GGA-PBEsol gives Mg3Pd (P63/mmc, no. 194) a unit cell volume of 153.6 Å³ and a number of atoms in the cell of 8. r²SCAN predicts that A15 Nb3Sn (Pm-3n) has a unit cell volume (8 atoms) of 149.3 Å³. PET-OMat-S+D3(BJ) (machine-learned potential) predicts that HScO2 (Pmn21) has a unit cell volume of 75.78 Å³, a number of formula units Z of 2 and a volume per atom of 9.472 Å³. r²SCAN gives BaSrAlNbO6 (I4/mmm, no. 139) a unit cell volume of 498.5 Å³, a number of atoms in the cell of 40 and a volume per atom of 12.46 Å³. HISS gives Ti2VNi (P4/mmm, no. 123) a unit cell volume of 55.73 Å³ and a number of atoms in the cell of 4. HSE predicts that TaAgAl (Imma, no. 74) has a unit cell volume (12 atoms) of 195.7 Å³. r²SCAN predicts that Pb3Sn (C2/m) has a unit cell volume (Z = 2) of 242.2 Å³ and a volume per atom of 30.28 Å³. SevenNet-0 (machine-learned potential) gives SiGeO4 (I41md, no. 109) a unit cell volume of 212.5 Å³, a number of formula units Z of 4 and a volume per atom of 8.853 Å³.